Simulation summary

* trigonal C<sub>3</sub>CrSiTi (space group #156): DFT (PBEsol) unit-cell volume 67.59 Å³, number of atoms in the cell 6
* trigonal Bi<sub>2</sub>Se<sub>6</sub>Sn<sub>3</sub> (space group #162): DFT (PBEsol) unit cell volume (11 atoms) 314.6 Å³
* tetragonal AlNa<sub>2</sub>S<sub>4</sub>Tl (space group #82): hybrid DFT (HSE06) cell volume (16 atoms) 405.0 Å³
* monoclinic Na<sub>2</sub>Te<sub>3</sub>Zr (space group #12): DFT (r2SCAN) unit cell volume (24 atoms) 722.9 Å³
* rhombohedral Ge<sub>2</sub>V<sub>3</sub>W<sub>3</sub> (space group #155): DFT (r2SCAN) cell volume (hexagonal axes, Z = 3) 340.8 Å³
* tetragonal Br<sub>5</sub>Cs<sub>3</sub>Mn (space group #140): SevenNet-0 (machine-learned potential) unit cell volume 1548 Å³, number of formula units Z 4
* monoclinic ordered W<sub>0.5</sub>Mo<sub>0.5</sub>O<sub>3</sub> (space group #4): SevenNet-0 (machine-learned potential) cell volume V (16 atoms) 231.5 Å³, volume per atom 14.47 Å³
* cubic MgNV<sub>3</sub> (space group #221): DFT (PBEsol) unit-cell volume (5 atoms) 61.98 Å³
* rhombohedral NiPd (space group #166): EAM (force field) unit cell volume (hexagonal axes) 158.0 Å³, number of formula units Z 6
* Te2AsPS (space group C2/m): HSE06+D3(BJ) unit-cell volume (Z = 4) 452.2 Å³
* ZrNi5 (space group F-43m): DFT (PBEsol) unit cell volume 288.5 Å³, number of atoms in the cell 24
* Ti2V3Ni (space group R-3m): DFT (r2SCAN) volume of the conventional unit cell (hexagonal axes) 253.4 Å³, number of formula units Z 3, volume per atom 14.08 Å³
* tetragonal Li<sub>2</sub>S (space group #136): DFT (r2SCAN) unit-cell volume 108.8 Å³, number of formula units Z 2
* monoclinic BLa<sub>2</sub>O<sub>6</sub>Sb (space group #6): DFT (PBE) unit-cell volume 146.2 Å³, number of formula units Z 1, volume per atom 14.62 Å³
* orthorhombic Al<sub>4</sub>AuCa<sub>2</sub>Pt<sub>5</sub> (space group #65): CHGNet 0.3.0 (machine-learned potential) volume of the conventional unit cell 442.4 Å³, number of atoms in the cell 24
* Pd3Ni3GeSi2 (space group Pm): MACE-MPA-0 (machine-learned potential) conventional cell volume (9 atoms) 118.9 Å³, volume per atom 13.21 Å³
* orthorhombic CrHfN<sub>4</sub>VZr (space group #25): r²SCAN+rVV10 conventional cell volume (Z = 1) 84.02 Å³
* rhombohedral HgO<sub>6</sub>Sn<sub>2</sub>Sr (space group #155): DFT (r2SCAN) cell volume (hexagonal axes) 388.5 Å³, number of formula units Z 3
* tetragonal MgS<sub>3</sub>Zn<sub>2</sub> (space group #119): DFT (r2SCAN) volume of the unit cell (12 atoms) 246.2 Å³, volume per atom 20.52 Å³
* C11b HfPd<sub>2</sub>: DFT (r2SCAN) unit cell volume 101.0 Å³, number of formula units Z 2, volume per atom 16.83 Å³
* Ag2HgSiSTe3 (space group Cm): MS-B86bl conventional cell volume 478.5 Å³, number of atoms in the cell 16, volume per atom 29.90 Å³
* orthorhombic TaV<sub>6</sub>Zr (space group #38): DFT (PBEsol) volume of the unit cell (Z = 2) 234.9 Å³
* Ag3In2GaSe6 (space group C2/m): SG4 unit cell volume (Z = 2) 500.7 Å³
* orthorhombic Cu<sub>6</sub>NbTi (space group #25): DFT (PBEsol) unit cell volume 102.1 Å³, number of atoms in the cell 8